Calculated properties

r2SCAN+D3(BJ) predicts that TiAs2O6Cl2 (P-3) has a unit cell volume (Z = 1) of 216.2 Å³. HISS predicts that NaRb5S2Te (P4/mmm, #123) has a cell volume of 445.4 Å³ and a number of formula units Z of 1.